{"compound": "Ag5ScF8", "space_group": "C2", "method": "r2SCAN", "cell volume V [Å³]": 408.8, "number of formula units Z": 2, "volume per atom [Å³]": 14.60}
{"compound": "CeIrAl", "space_group": "Pnma", "method": "r2SCAN", "cell volume V (Z = 4) [Å³]": 236.3, "volume per atom [Å³]": 19.69}
{"compound": "Nb2C", "space_group": "R-3m", "method": "PET-OMat-S (machine-learned potential)", "cell volume V (hexagonal axes, 9 atoms) [Å³]": 129.7}
{"compound": "Ca2ThTe4", "space_group": "Cmmm", "method": "r2SCAN", "cell volume V (Z = 2) [Å³]": 521.8}
{"compound": "Ta2WMoSi8", "space_group": "Cmm2", "method": "PET-OMat-S (machine-learned potential)", "cell volume V (24 atoms) [Å³]": 340.5}
{"compound": "Rb7K2Pt2C4I5", "space_group": "C2/m", "method": "r²SCAN+rVV10", "cell volume V [Å³]": 1493, "number of formula units Z": 2, "volume per atom [Å³]": 37.33}
{"compound": "Ti3C2Al MAX phase", "method": "PET-OMAD-S (machine-learned potential)", "cell volume V [Å³]": 149.1, "number of atoms in the cell": 12}
{"compound": "Rb2MgSiSe4", "space_group": "Fddd", "method": "r²SCAN+rVV10", "cell volume V (Z = 8) [Å³]": 2034, "volume per atom [Å³]": 31.78}